| Crystal | Symmetry | Case | Functional | Lattice thermal conductivity within one 100 nm grain (a) [W/(m K)] | Lattice thermal conductivity within one 100 nm grain (b) [W/(m K)] | Lattice thermal conductivity within one 100 nm grain (c) [W/(m K)] |
|---|---|---|---|---|---|---|
| Au2SeS | Cm | at 600 K | r2SCAN+rVV10 | 0.88 | 6.0 | 2.7 |